Simulation summary

With r2SCAN+SOC, we obtain for conduction electrons in PtSi₃As₂ in No. 1 (remark: The undoped crystal's own electrons and holes change the coefficient by 10 μV/K or more up to 10¹⁸ per cm³ at 600 K and up to 10¹⁹ at 900 K, and the second set's often at heavier doping and lower temperature too. Those values hang on the gap, and on giving electrons and holes the same relaxation time. r2SCAN usually makes a gap too narrow. HSE06 gives these bands a gap of 0.76 eV) a maximum power factor divided by relaxation time at 300 K with a Seebeck coefficient magnitude of at least 100 μV/K of 12 ×10¹⁰ W/(m K² s).
Calculations on a H interstitial in Mg₂P₂Se₆ in No. 148 with r2SCAN+rVV10 with HSE06 band edges yield a (+1/-1) CTL above the VBM of 1.32 eV and a (+1/-1) CTL below the CBM of 1.69 eV.